DFT results

Q: What does PET-OMAD-S (machine-learned potential) give for cubic double perovskite caesium silver indium bromide?
A: The volume per atom is 32.5 Å3/atom.

Q: What does r2SCAN give for ZnMgNBr [No. 51]?
A: The calculated minimum direct band gap is 2.78 eV.

Q: What does HSE06 give for Pb2ZnF6 (lead zinc fluoride) [No. 139]?
A: The calculated minimum direct band gap is 6.09 eV, the mass density is 7.76 g cm⁻³ and the decomposition energy (negative if stable) is 40 meV/atom.

Task: estimate the r2SCAN+U result for LiNi3O4 (lithium nickel oxide) [No. 65] (remark: the magnetic order is undecided).
Answer: net spin moment 0.12 μB/atom